Calculated properties

Task: estimate the DFT (PBEsol) result for monoclinic Mg₂CdSe₃ in No. 9.
Answer: largest normal-mode wavenumber at the simulation cell's Brillouin-zone center 293.0 1/cm

Q: What does DFT (PBEsol) give for Mg3STe2 in Imm2?
A: The largest normal-mode wavenumber at the simulation cell's Brillouin-zone center is 324.9 1/cm.

Q: What does DFT (r2SCAN) give for orthorhombic Cr₅Mn in No. 65 (remark: doubtful: the cells may be in different spin or electronic states, so their differences needn't come from the stated change)?
A: The largest normal-mode wavenumber at the simulation cell's Brillouin-zone center is 292.7 1/cm.

Q: What does DFT (PBEsol) give for orthorhombic TiSiO₄ in No. 65?
A: The largest normal-mode wavenumber at the simulation cell's Brillouin-zone center is 848.9 1/cm.

Q: What does DFT (r2SCAN) give for trigonal CaMg₂Sb₂ in No. 164?
A: The largest normal-mode wavenumber at the simulation cell's Brillouin-zone center is 250.5 1/cm.

Task: estimate the PET-MAD-S 1.6 (machine-learned potential) result for PbCl2F in I4/mmm.
Answer: largest normal-mode wavenumber at the simulation cell's Brillouin-zone center 395.8 1/cm

Task: estimate the PET-OMat-S (machine-learned potential) result for tetragonal Ti₃MoNi₂ in No. 123.
Answer: largest normal-mode wavenumber at the simulation cell's Brillouin-zone center 287.4 1/cm

Task: estimate the DFT (r2SCAN) result for rocksalt BaSe in No. 225.
Answer: largest normal-mode wavenumber at the simulation cell's Brillouin-zone center 117.9 1/cm

Q: What does hybrid DFT (HSE06) give for monoclinic CdSnGeZnO₄ in No. 6?
A: The largest normal-mode wavenumber at the simulation cell's Brillouin-zone center is 625.4 1/cm.

Q: What does PET-OMat-S (machine-learned potential) give for Li2PbGeSeS3 in Cm?
A: The largest normal-mode wavenumber at the simulation cell's Brillouin-zone center is 373.4 1/cm and the mixing enthalpy with respect to I4̄2m Li₂PbGeSe₄ and I4̄2m Li₂PbGeS₄ is 1.893 meV/atom.

Task: estimate the DFT (r2SCAN) result for monoclinic AuCuGa₂Te₂Se₂ in No. 5.
Answer: largest normal-mode wavenumber at the simulation cell's Brillouin-zone center 236.4 1/cm and mixing enthalpy with respect to I4̄2m AuCuGa₂Te₄ and I4̄2m AuCuGa₂Se₄ 10.91 meV/atom

Q: What does r²SCAN+D3(BJ)-ATM give for rhombohedral CsK₂BiF₆ in No. 146?
A: The largest normal-mode wavenumber at the simulation cell's Brillouin-zone center is 442.1 1/cm.

Task: estimate the hybrid DFT (HSE06) result for tetragonal Li₂InAlTe₄ in No. 82.
Answer: largest normal-mode wavenumber at the simulation cell's Brillouin-zone center 326.9 1/cm

Q: What does DFT (PBEsol) give for Rb2Al2SiGe in Amm2?
A: The largest normal-mode wavenumber at the simulation cell's Brillouin-zone center is 426.7 1/cm.

Task: estimate the DFT (LDA) result for tetragonal HgPbSe₂ in No. 115.
Answer: largest normal-mode wavenumber at the simulation cell's Brillouin-zone center 167.4 1/cm and mixing enthalpy with respect to F4̄3m HgSe and F4̄3m PbSe 38.78 meV/atom